Simulation summary

## Ga4 Ge1 Sb2 Se1 (I-42m)
r2SCAN with spin–orbit coupling results
remark: The undoped crystal's own electrons and holes change the coefficient by 10 μV/K or more up to 10¹⁹ per cm³ at 600 K and up to 10¹⁹ at 900 K, and the second set's often at heavier doping and lower temperature too. Those values, of which some even have their sign reversed, hang on the gap, and on giving electrons and holes the same relaxation time. r2SCAN usually makes a gap too narrow. HSE06 gives these bands a gap of 0.58 eV
thermopower of the undoped material at 300 K assuming DOS-proportional scattering: -348 μV K⁻¹
thermopower of the undoped material at 600 K assuming DOS-proportional scattering: -182 μV K⁻¹
thermopower of the undoped material at 900 K assuming DOS-proportional scattering: -141 μV K⁻¹

## Rb1 S2 Sc1 (R-3m), (11-20) slab, 7.6-Å-thick slab
r²SCAN results
E_vac − E_CBM: 2.17 eV

## Cu1 Hf1 Sc2 (P4/mmm)
r²SCAN results
V_zz at the Sc nucleus: -1.26 ×10²¹ V/m²
EFG asymmetry parameter η at the Sc site: 0.00
unsigned quadrupole coupling constant (QCC) of Sc: 6.72 MHz
highest Sc NQR frequency: 1.44 MHz
V_zz at the Hf nucleus: 0.68 ×10²¹ V/m²
EFG asymmetry parameter η at the Hf site: 0.00

## ordered Sr0.5Ca0.5O (P4/mmm)
AM05 results
computed energy gap: 3.29 eV

## In1 Mg1 Sm1 (P-62m), positive charge carriers (holes)
r2SCAN with spin–orbit coupling results
remark: The undoped crystal's own electrons and holes change the coefficient by 10 μV/K or more up to 10²⁰ per cm³ at 300 K, up to 10²¹ at 600 K and up to 10²¹ at 900 K, and the second set's often at heavier doping and lower temperature too. Those values, of which some even have their sign reversed, hang on the overlap, and on giving electrons and holes the same relaxation time. r2SCAN can close a real gap. In the DFT code and without spin-orbit coupling, HSE06 gives these bands no gap
thermoelectric power (TEP) at 300 K with doping of 1e+18 per cubic centimetre: -15 μV K⁻¹
thermoelectric power (TEP) at 300 K with doping of 1e+19 per cubic centimetre: -16 μV K⁻¹
thermoelectric power (TEP) at 300 K with doping of 1e+20 per cubic centimetre: -16 μV K⁻¹
thermoelectric power (TEP) at 300 K with doping of 1e+21 per cubic centimetre: 23 μV K⁻¹

## Ir6 Lu1 O36 Y17 (P1), (120) slab
r²SCAN results
remark: may be polar
surface energy: 1.56 J m⁻²

## Al2 S6 Zn3 (R3)
r²SCAN results
average electron effective mass: 0.25 m₀

## Bi3 Mn1 Se6 (P2_1/m)
r2SCAN+rVV10 results
V_zz at the Mn nucleus: -0.90 ×10²¹ V/m²
EFG asymmetry parameter η at the Mn site: 0.62
unsigned quadrupole coupling constant (QCC) of Mn: 7.21 MHz
highest Mn NQR frequency: 2.03 MHz

## Ga1 Mn2 Pd1 (I4/mmm)
r²SCAN results
E_f: -0.35 eV per atom

## F6 In1 Pt1 (C2/m)
r2SCAN+rVV10 results
cell volume per atom: 13.9 Å3/atom

## Fe1 Mn3 Ta2 (P6_3/mmc)
r²SCAN results
magnetic moment: 0.00 Bohr magnetons per atom

## Al4 Ga2 La1 Pd1 (P4/mmm)
HSE06 results
cell volume per atom: 18.9 Å3/atom

## Au5 Cu2 Zn5 (C2/m)
r²SCAN results
V_zz at the Cu nucleus: -1.55 ×10²¹ V/m²
EFG asymmetry parameter η at the Cu site: 0.73
unsigned quadrupole coupling constant (QCC) of Cu: 8.25 MHz
highest Cu NQR frequency: 4.48 MHz

## Ga2 O18 Se6 Zn3 (P2_1/c)
r2SCAN with spin–orbit coupling results
magnitude of the valence-band spin splitting: 0.00 meV
valence-band spin-splitting coefficient α: 0.00 eV Å
magnitude of the conduction-band spin splitting: 0.00 meV
spin-splitting strength α in the conduction band: 0.00 eV Å

## ordered BaGe0.5Si0.5 (Amm2)
r²SCAN results
Re(ε) at 633 nm: 8.5
imaginary permittivity ε″ at 633 nm: 11

## Al2 Ca1 O7 Sb2 (R32)
r²SCAN results
unsigned quadrupole coupling constant (QCC) of Al: 0.876 MHz
highest Al NQR frequency: 0.263 MHz
V_zz at the Sb nucleus: -34.4 ×10²¹ V/m²
EFG asymmetry parameter η at the Sb site: 0.00
unsigned quadrupole coupling constant (QCC) of Sb: 452 MHz
highest Sb NQR frequency: 136 MHz

## Ag1 Au1 Cs2 Te2 (P-6m2)
r²SCAN results
E_f: -0.79 eV per atom

## Sr2Rh3Sb4 (Fmmm)
r²SCAN results
N(E_F): 0.42 per eV per atom

## O6 Pr1 Sb1 Sr2 (P2_1/c), 300 K
r²SCAN results
median mean free path of heat carriers: 23 nm
thermal-conductivity-weighted median phonon group velocity: 2.9 km s⁻¹
median heat-carrier lifetime: 6.0 ps

## CuScHfSe4 (Imma), Nb on Hf's site
r2SCAN with HSE06 band edges results
charge-state transition level (0/+) referenced to the VBM: 0.25 eV
charge-state transition level (0/+) under the CBM: 0.33 eV

## TaNb2Ga2 (P4/mbm)
r²SCAN results
Re(ε) at 633 nm: 3.9
imaginary permittivity ε″ at 633 nm: 19

## film of MnAs(10-10) on Cu2HgGeS4(001)
r2SCAN+rVV10 results
remark: this method failed a lab check: work of separation
work of separation per unit area: 0.555 J m⁻²

## ordered Mg0.75Zn0.25S (P-43m), Li-for-Zn substitution (Li_Zn)
r2SCAN with HSE06 band edges results
charge-state transition level (-/0) referenced to the VBM: 1.07 eV
charge-state transition level (-/0) under the CBM: 3.03 eV

## Ge3 Mn1 Rh4 Sr2 (P-4m2)
r²SCAN results
Ge 4p electron count per atom (filled states): 3.0
germanium 4p band centre (filled states only, Fermi level at zero): -3.44 eV